DFT results

TaY2La3N6 in C2/m; DFT (r2SCAN); imaginary part of the interband dielectric function at 3 eV: 4.3; imaginary part of the interband dielectric function at 5 eV: 5.5
MnFe4SiB2 in I4/mcm; DFT (r2SCAN); imaginary part of the interband dielectric function at 3 eV: 11; imaginary part of the interband dielectric function at 5 eV: 8.2
GaMg2 in Pnma; DFT (r2SCAN); imaginary part of the interband dielectric function at 3 eV: 11; imaginary part of the interband dielectric function at 5 eV: 1.9
Ru5V4Li in P4/mmm; DFT (r2SCAN); imaginary part of the interband dielectric function at 3 eV: 30; imaginary part of the interband dielectric function at 5 eV: 11
CuBaSb2 in P4/nmm; r²SCAN+rVV10; imaginary part of the interband dielectric function at 0.5 eV: 23; imaginary part of the interband dielectric function at 0.75 eV: 19; imaginary part of the interband dielectric function at 1 eV: 9.1; imaginary part of the interband dielectric function at 1.25 eV: 4.0; imaginary part of the interband dielectric function at 1.5 eV: 2.7; imaginary part of the interband dielectric function at 2 eV: 3.4
Sn2Au6Ca in P4/mmm; DFT (r2SCAN); imaginary part of the interband dielectric function at 0.5 eV: 37; imaginary part of the interband dielectric function at 0.75 eV: 46; imaginary part of the interband dielectric function at 1 eV: 47; imaginary part of the interband dielectric function at 1.25 eV: 31; imaginary part of the interband dielectric function at 1.5 eV: 21; imaginary part of the interband dielectric function at 2 eV: 25
ZnBa4 in Pm-3m; DFT (r2SCAN); imaginary part of the interband dielectric function at 0.5 eV: 44; imaginary part of the interband dielectric function at 0.75 eV: 32; imaginary part of the interband dielectric function at 1 eV: 27; imaginary part of the interband dielectric function at 1.25 eV: 18; imaginary part of the interband dielectric function at 1.5 eV: 10; imaginary part of the interband dielectric function at 2 eV: 7.1
AlAu2MgSr in I-4m2; DFT (r2SCAN); imaginary part of the interband dielectric function at 0.5 eV: 75; imaginary part of the interband dielectric function at 0.75 eV: 31; imaginary part of the interband dielectric function at 1 eV: 35; imaginary part of the interband dielectric function at 1.25 eV: 30; imaginary part of the interband dielectric function at 1.5 eV: 23; imaginary part of the interband dielectric function at 2 eV: 10
CrMoW in P3m1; DFT (r2SCAN); imaginary part of the interband dielectric function at 0.5 eV: 32; imaginary part of the interband dielectric function at 0.75 eV: 35; imaginary part of the interband dielectric function at 1 eV: 44; imaginary part of the interband dielectric function at 1.25 eV: 56; imaginary part of the interband dielectric function at 1.5 eV: 37; imaginary part of the interband dielectric function at 2 eV: 31
Sn8RhLa2 in P4/mmm; DFT (r2SCAN); imaginary part of the interband dielectric function at 0.5 eV: 105; imaginary part of the interband dielectric function at 0.75 eV: 73; imaginary part of the interband dielectric function at 1 eV: 80; imaginary part of the interband dielectric function at 1.25 eV: 58; imaginary part of the interband dielectric function at 1.5 eV: 41; imaginary part of the interband dielectric function at 2 eV: 26
AgPt2Mg5 in Pbam; DFT (r2SCAN); imaginary part of the interband dielectric function at 3 eV: 5.4; imaginary part of the interband dielectric function at 5 eV: 3.6
AlAuNiZr in P6_3mc; DFT (r2SCAN); imaginary part of the interband dielectric function at 0.5 eV: 13; imaginary part of the interband dielectric function at 0.75 eV: 27; imaginary part of the interband dielectric function at 1 eV: 33; imaginary part of the interband dielectric function at 1.25 eV: 21; imaginary part of the interband dielectric function at 1.5 eV: 13; imaginary part of the interband dielectric function at 2 eV: 15
Cu3Ag2Al8 in Cmmm; DFT (r2SCAN); imaginary part of the interband dielectric function at 0.5 eV: 42; imaginary part of the interband dielectric function at 0.75 eV: 20; imaginary part of the interband dielectric function at 1 eV: 15; imaginary part of the interband dielectric function at 1.25 eV: 10; imaginary part of the interband dielectric function at 1.5 eV: 10; imaginary part of the interband dielectric function at 2 eV: 25
Nb6InBi in Pm-3; DFT (r2SCAN); imaginary part of the interband dielectric function at 0.5 eV: 86; imaginary part of the interband dielectric function at 0.75 eV: 55; imaginary part of the interband dielectric function at 1 eV: 33; imaginary part of the interband dielectric function at 1.25 eV: 36; imaginary part of the interband dielectric function at 1.5 eV: 35; imaginary part of the interband dielectric function at 2 eV: 26
Pt4RhNi3 in I4/mmm; DFT (r2SCAN); imaginary part of the interband dielectric function at 0.5 eV: 109; imaginary part of the interband dielectric function at 0.75 eV: 82; imaginary part of the interband dielectric function at 1 eV: 66; imaginary part of the interband dielectric function at 1.25 eV: 44; imaginary part of the interband dielectric function at 1.5 eV: 37; imaginary part of the interband dielectric function at 2 eV: 25
Sc2SbS in R3m; DFT (r2SCAN); imaginary part of the interband dielectric function at 3 eV: 9.9; imaginary part of the interband dielectric function at 5 eV: 7.1